Calculated properties

r2SCAN+U predicts that Sr$_2$Mn$_2$CmO$_7$ (space group I4/mmm) has a net moment of 0.00 μB per formula unit and a spin polarisation at Fermi level of 100 %.
DFT-r2SCAN predicts that AcCmZr$_2$O$_7$ (space group Imma) has a net moment of 0.00 μB per formula unit.
DFT-r2SCAN gives BaZnCm$_2$O$_5$ (space group I4/mcm) a net moment of 0.00 μB per formula unit.